First-principles data

crystal & space group & system & method & remark & result \\
\hline
NpHg$_{2}$KBr$_{8}$ & P$\bar{1}$, #2 & - & r²SCAN+rVV10 & - & energy above hull 79 meV/atom; cohesive energy 2.78 eV/atom; density 5.32 g/cm³; formation energy with spin-orbit coupling -1.163 eV/atom \\
Bi$_{2}$YCs$_{3}$S$_{6}$ & C2/m, #12 & - & r²SCAN+rVV10 & - & energy above hull 0.0 meV/atom; cohesive energy 3.87 eV/atom; density 5.13 g/cm³; formation energy with spin-orbit coupling -1.293 eV/atom \\
Sn$_{3}$MgSc$_{5}$ & P6$_{3}$/mcm, #193 & - & r²SCAN & - & magnetisation 0.16 T; spin polarisation at Fermi level 42 % \\
2H-germanium & - & n-type carriers & HSE06 + SOC & - & highest power factor over relaxation time (with a coefficient of at least 100 microvolt per K, 600 K) 74 ×10¹⁰ W/(m K² s) \\
Sr2BiCl2 & I4/mmm & - & SevenNet-0 (machine-learned potential) & - & lowest optical phonon at the zone centre (negative if imaginary) 46.83 cm⁻¹ \\
ZrHTeCl & R3m & - & HSE & - & calculated least direct gap 2.48 eV; calculated band gap with spin-orbit coupling 1.95 eV; calculated least direct gap with spin-orbit coupling 2.34 eV \\
Sn$_{5}$Ge$_{3}$Br$_{16}$ & Cm, #8 & - & r²SCAN+rVV10 & - & electrons per atom (filled shells, Br 4p) 5.3; band centre from the valence band top (filled shells, Br 4p) -2.38 eV \\
Zn$_{2}$CuRu & I4/mmm, #139 & (001) surface & r²SCAN & - & work function 4.5 eV \\
MoRuIrO6 & P-3m1 & P-3m1 order with 33% unlike pairs & PBEsol+DMFT & not the ground state & largest lasting moment of a d shell in the paramagnet 1.819 μB; largest instantaneous moment of a d shell 2.164 μB \\
C$_{7}$H$_{8}$OS$_{2}$ & Pca2$_{1}$, #29 & - & HSE & - & calculated band gap 3.6 eV \\
TlBiTe2 & R-3m & - & HSE06 + SOC & - & undoped conductivity over relaxation time (a, 300 K) 0.64 ×10¹⁸ per Ω m s; undoped conductivity over relaxation time (a, 600 K) 3.2 ×10¹⁸ per Ω m s; undoped conductivity over relaxation time (a, 900 K) 7.7 ×10¹⁸ per Ω m s; undoped conductivity over relaxation time (c, 300 K) 0.32 ×10¹⁸ per Ω m s; undoped conductivity over relaxation time (c, 600 K) 2.0 ×10¹⁸ per Ω m s; undoped conductivity over relaxation time (c, 900 K) 5.0 ×10¹⁸ per Ω m s \\
Mg$_{2}$As & I4/mmm, #139 & - & r²SCAN & - & interband ε2 (0.5 eV) 0.04; interband ε2 (0.75 eV) 0.10; interband ε2 (1 eV) 0.40; interband ε2 (1.25 eV) 1.4; interband ε2 (1.5 eV) 4.9; interband ε2 (2 eV) 14 \\
Au$_{2}$PbF$_{8}$ & I422, #97 & - & r²SCAN & - & electrons per atom (filled shells, F 2p) 5.5; band centre from the valence band top (filled shells, F 2p) -3.06 eV \\
AgPdHf & Cmcm, #63 & - & r²SCAN & - & mean interband ε2 from 800 to 2500 nm 11 \\
Ni$_{2}$AgPb & Fm-3m & - & r²SCAN & - & volume 15 Å³/atom \\
orthorhombic MnNiGe & Pnma & - & r²SCAN & - & mean energy of a set of vacancies 1.11 eV \\